formula & space group & system & experimental value & method & remark & result \\
\hline
CaYb₂O₄ & Pnma & - & - & r²SCAN & - & hole effective mass along [010] 1.8 m_e; mh* (∥ c) 6.6 m_e; hole effective mass along the a axis 15 m_e \\
CeAm₄N₅ & R-3m & - & - & HSE & - & calculated E_gap 0.00 eV \\
TiAl3 & I4/mmm & (118) surface, ending in TiAl3 over TiAl3 & - & r²SCAN & - & Ti surface-atom displacement along the outward normal, referenced to the slab center -0.09 Å \\
C₁₆H₁₈CuO₁₀ & P-1 & - & - & r²SCAN+rVV10 shifted to the HSE06 gap & - & static index of refraction (electronic only) 1.73; optical dielectric constant 3.01; n(589 nm) 1.78; Δn (long-wavelength limit) 0.405; birefringence value (Δn) at λ = 589 nm 0.455; Abbe number Vd 24 \\
MnAlGeO₅ & Pnnm & - & - & r²SCAN+U & - & Ge 4p orbital occupancy per atom 1.0; centroid of the occupied Ge 4p PDOS (E_VBM = 0) -4.97 eV; O 2p orbital occupancy per atom 5.1; centroid of the occupied O 2p PDOS (E_VBM = 0) -3.32 eV \\
Na₂BaSiS₄ & I-42m & - & - & r²SCAN+rVV10 shifted to the HSE06 gap & - & static index of refraction (electronic only) 2.03; optical dielectric constant 4.12; n(589 nm) 2.09; Δn (long-wavelength limit) 0.023; birefringence value (Δn) at λ = 589 nm 0.026; Abbe number Vd 23 \\
Co₂N & - & film, in (100) orientation,, about 8 Å thick, with iridium in place of the outermost cobalt & - & HSE & - & calculated E_gap 0.00 eV \\
TaS₂ & R-3m & strained +4.5% in shear between [11-20] and [1-100] & - & HSE06+D3(BJ) & - & lowest Γ-point phonon frequency excluding acoustic modes (imaginary reported as negative) 236.2 1/cm \\
CSi₃ & P3m1 & - & - & GGA-PBEsol & - & lowest Γ-point phonon frequency excluding acoustic modes (imaginary reported as negative) 66.96 1/cm \\
NiPd₃Si₄ & P2₁/m & - & - & r²SCAN & - & average vibrational frequency of the nickel atoms 184 1/cm; average vibrational frequency of the palladium atoms 144 1/cm; average vibrational frequency of the silicon atoms 283 1/cm \\
CuCdVO4 & Cmcm & (100) surface, ending in O over CuCdVO2 & - & r²SCAN & - & γ_surf 0.67 J/m² \\
Cs₂CdU₃S₈ & R3m & - & - & r²SCAN+rVV10 & - & energy above the hull (EAH) 43 meV/atom; atomization energy per atom 4.84 eV/atom; crystallographic density Dx 4.76 g cm⁻³; SOC-corrected formation energy -1.591 eV/atom \\
PbFBr & Cmcm & relaxed from Cmcm & - & r²SCAN+rVV10 & - & ΔEf -1.90 eV/atom \\
Lu5GaS9 & P-1 & Ga on S's site, site 2i at 0.35 0.68 0.28 & - & r²SCAN with HSE06 band edges & - & unpaired electron number in the q = +3 state 0.00; unpaired electron number in the q = +2 state 1; unpaired electron number in the q = +1 state 0.00; unpaired electron number in the q = 0 state 1; unpaired electron number in the q = -1 state 2 \\
LaCeIr2Ga6 & Amm2 & - & - & MACE-MPA-0 (machine-learned potential) & - & polycrystalline transverse sound velocity 1.639 km s⁻¹; θD from elastic constants 202.9 K \\
HgIrBr₆ & C2/m & - & - & r²SCAN+rVV10 & - & minimum iridium–bromine bond distance d_min 2.45 Å; minimum mercury–bromine bond distance d_min 2.72 Å \\
c-Zr3N4 & I-43d & - & band gap 1.6 eV (cubic (c-Zr3N4)), band gap 1.6 eV (cubic Th3P4 type, direct; spectroscopy combined with theory, soft X-ray spectroscopy) & HSE & - & calculated smallest direct band-gap energy Eg,dir 1.56 eV; calculated band-gap energy (incl. SOC) 1.53 eV \\
Mg₂As & I4/mmm & - & - & r²SCAN & - & color coordinate L* 77; a* -7; color parameter b* 8; C* (CIELAB color) 11 \\
MgZn₃S₄ & I-42m & Mg monovacancy, at the allowed chemical potentials that minimize its formation energy & - & r²SCAN with HSE06 band edges & further charges may be stable & formation energy at the VBM for charge state +4 1.04 eV; formation energy at the VBM for charge state +3 0.91 eV; formation energy at the VBM for charge state +2 1.00 eV; formation energy at the VBM for charge state 0 2.63 eV; formation energy at the VBM for charge state -1 3.44 eV; formation energy at the VBM for charge state -2 5.02 eV \\
tetragonal Ba₄Sb₂O(101) on orthorhombic Si₂N₂O(110) & - & - & - & r²SCAN+rVV10 & - & work of interfacial separation 2.31 J/m²; minimum distance across the interface d_min 1.60 Å; interface dipole potential -2.89 eV \\
V₄MoMn & P4/mmm & - & - & r²SCAN & - & mean-field transition temperature TMF 1630 K; TCW -3200 K; magnon band width 586 meV \\
AgScP₂O₇ & C2 & T = 300 K & - & r²SCAN & - & κ_lat (a axis) 2.7 W/mK \\
TiMo₂NbC₄ & Pmm2 & - & - & HISS & - & average volume per atom 10.2 Å³ per atom \\
V₄PdPt₅ & P4/mmm & - & - & r²SCAN & - & bulk resistivity times mean free path along the axis where the product is largest 28.7 ×10⁻¹⁶ Ω m² \\
ScHfFeCu & P4mm & - & - & r²SCAN & - & absolute local spin moment on Sc including SOC 0.21 μ_B; absolute local spin moment on Hf including SOC 0.20 μ_B; absolute local spin moment on Fe including SOC 1.45 μ_B; net spin magnetic moment including spin–orbit interaction 0.64 μB per formula unit \\
SrPd3O6 & Cmmm & - & - & r²SCAN & - & ΔEf -1.09 eV/atom \\
Na2CuAs & Cmcm & - & - & PET-MAD-S 1.6 (machine-learned potential) & - & ΔEf -0.47 eV/atom \\
Zr₃IrCoNiAl₃ & P-62m & - & - & SevenNet-0 (machine-learned potential) & - & K0 133 GPa \\
MgMn₃TiO₈ & Cm & - & - & r²SCAN+U & - & shear elastic modulus 59.5 GPa; modulus of elasticity 155 GPa; Poisson's ratio σ 0.30; crystallographic density Dx 4.12 g cm⁻³; modulus of hydrostatic compression 130 GPa; universal elastic anisotropy (AU) 0.70 \\
MoAu3 & I4/mmm & - & - & r²SCAN & - & crystallographic density Dx 16.38 g cm⁻³; mean nearest-neighbor separation 2.873 Å; cell parameter a 4.235 Å; mean Au-site bond distance (CN = 12) 2.913 Å \\
Heusler Ni₂MnSb & - & - & - & r²SCAN & - & color coordinate L* 71; a* -3; color parameter b* -5; C* (CIELAB color) 6 \\
Rb₂KCeCl₆ & P2₁/c & - & - & r²SCAN+U & - & avg. Bader vol. (Rb) 29.8 Å^3; avg. Bader vol. (K) 21.3 Å^3; avg. Bader vol. (Ce) 20.0 Å^3; avg. Bader vol. (Cl) 38.6 Å^3 \\